DFT results

Crystal	Theory	Remark	Result
cubic ZrIr3(100)/tetragonal Ni3P(110) interface	r2SCAN+rVV10	-	W_sep 3.96 J/m2; shortest interatomic distance across the interface 2.30 Å; contact potential difference -0.18 eV
CoAl(110) on LiF(001) (rock salt structure)	r2SCAN+rVV10	this method failed a lab check: a work of adhesion's change between two substrates	W_sep 0.25 J/m2; W_ad (capped at 2γ_metal) 0.25 J/m2; Young contact angle θ_Y 155 deg
tetragonal Sn(110)/wurtzite-stannite Cu2CdSiSe4(010) interface	r2SCAN+rVV10	this method failed a lab check: work of separation	W_sep 0.480 J/m2
orthorhombic NiSi(111)/bcc Cr(100) interface	r2SCAN+rVV10	-	W_sep 3.51 J/m2; shortest interatomic distance across the interface 2.40 Å; contact potential difference 0.99 eV
rhombohedral ScBO3(10-14)/scheelite HfGeO4(001) interface	r2SCAN+rVV10	-	W_sep 0.98 J/m2; shortest interatomic distance across the interface 1.91 Å; interface dipole Δ -0.13 eV
TiSi2(010) (Cmcm)/cubic TiW(100) [bcc (100)] interface	r2SCAN+rVV10	-	W_sep 4.13 J/m2; shortest interatomic distance across the interface 2.46 Å
film of In(101) on Zr-terminated SrZrO3(101) (orthorhombic perovskite structure)	r2SCAN+rVV10	this method failed a lab check: a work of adhesion's change between two substrates	W_sep 0.70 J/m2; W_ad (capped at 2γ_metal) 0.70 J/m2
α-Al(100)/cubic ZnGa2O4(110) interface	r2SCAN+rVV10	this method failed a lab check: work of separation	W_sep 2.03 J/m2
full-Heusler Co2MnAl(100)/hexagonal WSe2(0001) interface	r2SCAN+rVV10	this method failed a lab check: work of separation	W_sep 1.27 J/m2
hexagonal Tc(10-10)/cubic BP(110) interface	r2SCAN+rVV10	this method failed a lab check: work of separation	W_sep 3.87 J/m2
tetragonal Zr5Te4(110)/face-centered cubic Au(110) interface, fit 4	r2SCAN+rVV10	-	W_sep 1.57 J/m2; shortest interatomic distance across the interface 2.69 Å; contact potential difference -1.51 eV
P63/mmc MoSe2(0001) on Fm-3m K2SiF6(111)	r2SCAN+rVV10	-	W_sep 0.237 J/m2; shortest interatomic distance across the interface 3.33 Å; interface dipole Δ 0.258 eV
hexagonal MoP(10-11)/tetragonal LaOF(001) interface	r2SCAN+rVV10	this method failed a lab check: work of separation	W_sep 1.35 J/m2
orthorhombic BaZnOS(001)/wurtz-stannite AgCd2GaS4(010) interface	r2SCAN+rVV10	-	W_sep 0.562 J/m2; shortest interatomic distance across the interface 2.45 Å; interface dipole Δ -0.324 eV
hexagonal Mo2GaC(0001)/orthorhombic SiS2(100) interface, fit 2	r2SCAN+rVV10	this method failed a lab check: work of separation	W_sep 2.16 J/m2
P-3m1 MgO2H2(0001) on F-43m SiC(111)B	r2SCAN+rVV10	-	W_sep 1.17 J/m2; shortest interatomic distance across the interface 1.77 Å; interface dipole Δ -4.50 eV
P63/mmc Ru(0001) on R-3m Ti5Al2C3(0001)	r2SCAN+rVV10	-	W_sep 5.47 J/m2; shortest interatomic distance across the interface 2.52 Å; contact potential difference 0.380 eV
I41/amd ZrSiO4(100) on Fm-3m GeTe(110)	r2SCAN+rVV10	-	W_sep 0.650 J/m2; shortest interatomic distance across the interface 2.09 Å; interface dipole Δ 0.00470 eV
α-Al(110)/monoclinic InGa3N4(010) [wurtzite (11-20)] interface	r2SCAN+rVV10	this method failed a lab check: work of separation	W_sep 2.06 J/m2
orthorhombic MoO3(100)/orthorhombic CsO(011) interface	r2SCAN+rVV10	-	W_sep 0.779 J/m2; shortest interatomic distance across the interface 2.98 Å; interface dipole Δ 4.70 eV
cubic GaSb(110)/α-SrTa2O6(001) interface	r2SCAN+rVV10	-	W_sep 0.38 J/m2; shortest interatomic distance across the interface 1.95 Å; interface dipole Δ 1.19 eV
film of K(110) on ZrO2(110) (polar orthorhombic hafnia structure)	r2SCAN+rVV10	this method failed a lab check: a work of adhesion's change between two substrates	W_sep 0.71 J/m2; W_ad (capped at 2γ_metal) 0.26 J/m2; Young contact angle θ_Y 0 deg
tetragonal SrS2(001)/tetragonal CuInSe2(110) interface	r2SCAN+rVV10	-	W_sep 0.879 J/m2; shortest interatomic distance across the interface 2.24 Å
Cmcm NiB(010) on C2/m Al2O3(100)	r2SCAN+rVV10	this method failed a lab check: work of separation	W_sep 0.873 J/m2
cubic ScN(100)/cubic C(100) interface	r2SCAN+rVV10	-	W_sep 1.19 J/m2; shortest interatomic distance across the interface 1.50 Å; interface dipole Δ -2.06 eV
hexagonal Ti2GaC(0001)/cubic TaN(100) interface	r2SCAN+rVV10	-	W_sep 3.98 J/m2; shortest interatomic distance across the interface 2.07 Å; contact potential difference 1.73 eV
D03 Fe3Si(111)/hexagonal Zr3Al3C5(0001) interface	r2SCAN+rVV10	-	W_sep 3.23 J/m2; shortest interatomic distance across the interface 2.34 Å; contact potential difference 1.07 eV
oP10-CrB4(100)/tetragonal MoB(001) interface	r2SCAN+rVV10	-	W_sep 4.53 J/m2; shortest interatomic distance across the interface 1.87 Å; contact potential difference -0.793 eV
α-Al(100)/B1 NaI(100) interface	r2SCAN+rVV10	this method failed a lab check: work of separation	W_sep 0.256 J/m2
hexagonal Zr5Si3(0001)/InSe(0001) (P-6m2) interface	r2SCAN+rVV10	this method failed a lab check: work of separation	W_sep 2.02 J/m2
orthorhombic GeS(100)/rhombohedral NiBr2(0001) interface	r2SCAN+rVV10	-	W_sep 0.28 J/m2; shortest interatomic distance across the interface 3.48 Å; interface dipole Δ -0.05 eV
trigonal SrMg2Sb2(0001)/tetragonal ZnSiAs2(110) interface	r2SCAN+rVV10	-	W_sep 0.69 J/m2; shortest interatomic distance across the interface 2.51 Å; interface dipole Δ -1.25 eV